With DFT-HSE06, we obtain for cesium cerium plutonium sulfide (Cs3CePu2S6) in #12 a computed band gap of 2.6 eV.
With DFT-r2SCAN, we obtain for yttrium magnesium arsenide (YMg2As2) in #164 a permittivity at 633 nm (ε1) of 5.7 and a permittivity at 633 nm (ε2) of 3.2.
Calculations on a Cu3Au(111)/TeO2(100) Schottky contact with r2SCAN+rVV10 with HSE06 band edges (remark: this method failed a lab check: a barrier's change between two metals on one substrate) yield an electron barrier of 1.61 eV and a hole barrier of 2.52 eV.
Calculations on intermetallic BaPt2Ni in #166 (in the unit cell of BaIr2Ni) with DFT-HSE06 yield a computed band gap of 0.0 eV.